Simulation summary

PET-OMat-S (machine-learned potential) gives InGa₄Al₂Sb₇ (R3m, rhombohedral) a cell volume V (hexagonal axes) of 1301 Å³ and a number of atoms in the cell of 42.
DFT (r2SCAN) gives Bi4Se5 (P-3m1) a unit cell volume (27 atoms) of 830.0 Å³.
DFT (r2SCAN) gives LaPdGe₂Si (I4mm, tetragonal) a volume of the conventional unit cell of 195.7 Å³, a number of formula units Z of 2 and a volume per atom of 19.57 Å³.
DFT (r2SCAN) predicts that monoclinic MoO₂ (P2₁/c, monoclinic) has a unit cell volume of 132.4 Å³ and a number of formula units Z of 4.
MACE-MPA-0 (machine-learned potential) predicts that DyRu₂BP (Cmcm, orthorhombic) has a cell volume (Z = 4) of 301.6 Å³ and a volume per atom of 15.08 Å³.
DFT (LDA) predicts that gray As (R-3m) has a unit-cell volume (hexagonal axes, 6 atoms) of 126.5 Å³ and a volume per atom of 21.08 Å³.
PET-OMat-S+D3(BJ) (machine-learned potential) predicts that TiCl₂ (Cm, monoclinic) has a volume of the unit cell (6 atoms) of 113.3 Å³.
DFT-PBEsol predicts that CaLa₂TiP₄ (P2/m, monoclinic) has a cell volume V of 178.9 Å³ and a number of formula units Z of 1.
SevenNet-l3i5 (machine-learned potential) predicts that LaIr₂In₂ (I4/mmm, tetragonal) (remark: doubtful: it relaxed to a cell whose proportions differ from the given one's by over 8%) has a cell volume of 225.7 Å³ and a number of formula units Z of 2.
DFT (r2SCAN) predicts that HfBeB (P6₃/mmc, hexagonal) has a unit cell volume of 67.38 Å³ and a number of formula units Z of 2.
PET-OMat-S (machine-learned potential) gives Ag2CuSn (Pmmn) a unit-cell volume (Z = 2) of 143.2 Å³.
PET-OMat-S (machine-learned potential) gives Fe₂CoPtNi₂ (P4mm, tetragonal) a cell volume V of 72.40 Å³ and a number of formula units Z of 1.